{"compound": "amorphous Al50N50", "system": "P at the Al position, averaged over sites", "method": "hybrid DFT (HSE06)", "remark": "this method failed its lab check in oxides; a learned potential made the glass", "defect U_eff, charge state +1 [eV]": -0.87}